First-principles data

tetragonal NaBiWTeO8 (I-4) was studied in DFT (r2SCAN), where its electron density-of-states effective mass equals 6.9 m₀, its electron effective density of states (Nc) at 300 K equals 4.5e+20 cm⁻³, its energy separation between the two lowest conduction bands equals 1.00 eV, its mh* equals 5.3 m₀, its mdh* equals 13 m₀ and its VB effective density of states at 300 K equals 1.2e+21 cm⁻³.
Within DFT (r2SCAN), tetragonal W2Ru5SiB2 (P4/mbm) is found to have a CIE L* of 78, an a* (CIELAB colour) of 1, a b* of 1 and a metric chroma C*ab of 2.